According to r2SCAN, germanium diphosphide (Pa-3, No. 205) has a unit cell volume (Z = 4) of 212.5 Å³.
At the LDA level, SrB2C2 (I4/mcm, No. 140) shows a unit cell volume of 225.8 Å³, a number of formula units Z of 4 and a volume per atom of 11.29 Å³.
According to SevenNet-l3i5 (machine-learned potential), Ti2NaO3 (P-3m1, No. 164) has a unit cell volume of 62.41 Å³ and a number of formula units Z of 1.
At the r²SCAN+rVV10 level, Nb3Se3S (P63/m, No. 176) shows a cell volume V (Z = 2) of 289.8 Å³.
According to PBEsol, IrRu2MoO8 (Pm, No. 6) (remark: doubtful: the cell isn't fully relaxed) has a unit-cell volume of 127.0 Å³ and a number of formula units Z of 1.
According to PBE+U, Ni2Rb4O5 (P21/c, No. 14) has a unit-cell volume (Z = 2) of 430.3 Å³.
According to PBEsol, GaCo5BC (Imm2, No. 44) has a unit cell volume (16 atoms) of 150.8 Å³ and a volume per atom of 9.426 Å³.
At the r2SCAN level, V15TaLu16O64 (I-4m2, No. 119) shows a unit cell volume of 2463 Å³ and a number of formula units Z of 2.
At the HSE06 level, Pb6PtPdSr2 (Amm2, No. 38) shows a volume of the unit cell of 584.4 Å³, a number of formula units Z of 2 and a volume per atom of 29.22 Å³.
According to PBEsol, Y3Ni2CuAl3 (P-62m) has a volume of the unit cell of 160.9 Å³ and a number of atoms in the cell of 9.
At the r²SCAN+rVV10 level, NiHfAs2 (Pbam, No. 55) shows a unit cell volume (24 atoms) of 394.1 Å³.
According to r2SCAN, lithium orthotantalate (P4/mmm, No. 123) has a unit cell volume (16 atoms) of 176.5 Å³.
According to r2SCAN, RhLiSiO4 (Pnma, No. 62) has a unit cell volume of 274.4 Å³ and a number of formula units Z of 4.
At the PBEsol level, Al3GaAs4 (P3m1) shows a conventional cell volume (8 atoms) of 182.3 Å³.
According to r2SCAN, Ni4Sr8O15 (C2/m, No. 12) has a unit-cell volume of 709.0 Å³ and a number of atoms in the cell of 54.
According to r²SCAN+rVV10, CoPdSi (F-43m) has a conventional cell volume (12 atoms) of 161.0 Å³.
At the r2SCAN level, Th3CN2 (Immm, No. 71) shows a unit-cell volume (12 atoms) of 216.1 Å³.
According to PBEsol, Mg2GeSe4 (Pnma) has a unit-cell volume of 662.2 Å³, a number of atoms in the cell of 28 and a volume per atom of 23.65 Å³.
At the r2SCAN level, InNa5S4 (I222, No. 23) shows a cell volume V (Z = 2) of 498.2 Å³.
According to LDA, LiNa3Cs4Se4 (I-42m, No. 121) has a cell volume V of 718.8 Å³ and a number of formula units Z of 2.
At the PBEsol level, Pb2TiSnO6 (I4/m) shows a cell volume V of 254.1 Å³ and a number of atoms in the cell of 20.
According to PBEsol, PdLa2Ge2 (I41md, No. 109) has a cell volume V of 953.6 Å³, a number of formula units Z of 8 and a volume per atom of 23.84 Å³.
According to GFN1-xTB (tight binding), RuIr8 (I4/mmm) has a unit-cell volume of 271.7 Å³ and a number of formula units Z of 2.
According to r2SCAN, AlMgAgF6 (P42/mmc, No. 131) has a unit cell volume (18 atoms) of 217.8 Å³ and a volume per atom of 12.10 Å³.